First-principles data

Within r²SCANh, Ti7Mg16PbO32 (No. 5) is found to have a conventional cell volume (112 atoms) of 1212 Å³ and a volume per atom of 10.82 Å³.

YFBr2 (No. 194) was studied in rev-vdW-DF2, where its conventional cell volume (8 atoms) equals 189.7 Å³ and its volume per atom equals 23.71 Å³.

Within DFT (r2SCAN), ZrHfS (No. 164) is found to have a conventional cell volume (6 atoms) of 119.4 Å³.

NaHgAuS2 (Pccm) was studied in r²SCAN+rVV10, where its conventional cell volume equals 233.0 Å³ and its number of formula units Z equals 2.